Simulation summary

Ba2Ca2P2S (space group I4/mmm) / r²SCAN+rVV10 / S NQCC (absolute value): 3.69 MHz / highest S NQR frequency: 1.84 MHz
Tutton salt Cs2Co(SO4)2·6H2O / r²SCAN+U / Co NQCC (absolute value): 108 MHz / highest Co NQR frequency: 22.9 MHz / EFG V_zz (S): -0.64 ×10²¹ V/m² / (V_xx − V_yy)/V_zz at the S site: 0.89 / S NQCC (absolute value): 1.08 MHz / highest S NQR frequency: 0.609 MHz
CaLi2O6Os (space group P21/c) / DFT (r2SCAN) / Ca NQCC (absolute value): 3.89 MHz / highest Ca NQR frequency: 0.768 MHz
Cs2F5OV (space group I4mm) / DFT (r2SCAN) / V NQCC (absolute value): 11.7 MHz / highest V NQR frequency: 2.50 MHz / EFG V_zz (O): -3.63 ×10²¹ V/m² / (V_xx − V_yy)/V_zz at the O site: 0.00 / O NQCC (absolute value): 2.25 MHz / highest O NQR frequency: 0.674 MHz
BaGa4Ir2Pd (space group R-3m) / DFT (r2SCAN) / Pd NQCC (absolute value): 12.5 MHz / highest Pd NQR frequency: 3.74 MHz
PdRh4Ru (space group P4/mmm) / DFT (r2SCAN) / Pd NQCC (absolute value): 29.1 MHz / highest Pd NQR frequency: 8.74 MHz
Mn2AsP (space group Pmmn) / DFT (r2SCAN) / As NQCC (absolute value): 15.0 MHz / highest As NQR frequency: 7.66 MHz / EFG V_zz (P): 1.51 ×10²¹ V/m² / (V_xx − V_yy)/V_zz at the P site: 0.92
BaCaF7Ga (space group P2/c) / DFT (r2SCAN) / Ga NQCC (absolute value): 5.23 MHz / highest Ga NQR frequency: 2.88 MHz